First-principles data

According to PBEsol, orthorhombic Y2Sc3N5 in Immm has a ΔH_f of -1.96 eV per atom. According to r²SCAN, LaYScZn in P4mm has a mean atomic volume of 26.6 A^3/atom. According to HSE06, SrAgF6 in P-1 has a calculated bandgap of 2.06 eV. At the r2SCAN + spin-orbit coupling level, trigonal Ag2CaTe2 in P-3m1 shows an undoped electrical conductivity over relaxation time along the a axis at 900 K of 0.0011 ×10¹⁸ per Ω m s and an undoped electrical conductivity over relaxation time along the c axis at 900 K of 0.0017 ×10¹⁸ per Ω m s. At the r2SCAN+rVV10 level, monoclinic SnTi3O8 in P2 shows a magnetization M of 0.00 μB per atom. At the r²SCAN level, tetragonal Ga3Zn4La2Ge in P-4m2 shows a bulk modulus of 79 GPa. According to r²SCAN, tetragonal Ni2La3B2N3 in I4/mmm has a dω/dP of the highest-frequency phonon of 3.4 cm-1/GPa, a Grüneisen constant of the highest-frequency vibration of 0.51, a minimum mode Grüneisen parameter γ_min (ω ≥ 50 cm-1) of 0.49 and a bulk modulus of 152 GPa. According to r2SCAN, at 300 K with vibrations, cubic MgGd3O in Pm-3m has a mean atomic volume at T = 300 K (r²SCAN, lattice vibrations included) of 23.70 A^3/atom. At the r2SCAN+rVV10 with HSE06 band edges level, a vacant S site (VS) in monoclinic ordered CuAlTe1.5S0.5 in C2 shows a (0/-) defect level above the top of the valence band of 1.40 eV, a (0/-) defect level below the bottom of the conduction band of 0.66 eV, a (-/2-) defect level above the top of the valence band of 1.77 eV and a (-/2-) defect level below the bottom of the conduction band of 0.29 eV. At the r2SCAN+rVV10 with HSE06 band edges level, Sr on Th's site in Rb2SrThS4 in P2/m (remark: further charges may be stable) shows a ZPL of the conduction-band-to-defect transition (initial charge state -1) of 1.94 eV. According to r2SCAN with HSE06 band edges, Li on Ca's site in CaSnO3 in R-3 has a ZPL of the conduction-band-to-defect transition (initial charge state 0) of 3.51 eV, a reorganisation energy λ for electron capture by a centre of charge 0 of 1.10 eV, a mean phonon energy E_ph for capture of an electron by the 0 charge state of 51 meV, a Huang–Rhys factor S (lower bound, electron capture, q = 0) of 21.8, a classical barrier for nonradiative electron capture in the 0 charge state of 1.32 eV and an emission peak energy for radiative electron capture in charge state 0 of 2.41 eV. At the DD-r2SCANH level, tetragonal ZnNa2O2 in I4/mmm shows a calculated bandgap of 4.58 eV. According to evGW@r2SCAN, Cu4MnSi2S7 in C2 has a calculated bandgap of 2.59 eV. At the r²SCAN level, tetragonal PtPdMg2 in I4/mmm shows a Pd 4d contribution to N(E_F) in states per eV per Pd atom of 0.12 and a Pt 5d contribution to N(E_F) in states per eV per Pt atom of 0.10. According to r2SCAN+rVV10, monoclinic AuPbNaS2 in P2/c has an electron density-of-states effective mass of 0.33 m₀, a conduction-band effective DOS at 300 K of 4.8e+18 cm⁻³, a CB1–CB2 separation of 0.79 eV, a hole eff. mass of 0.57 m₀, a density-of-states mass m_d* for holes of 0.57 m₀ and a valence-band effective DOS at 300 K of 1.1e+19 cm⁻³. At the r²SCAN level, hexagonal AlCuTb in P-62m shows a bulk modulus of 88 GPa.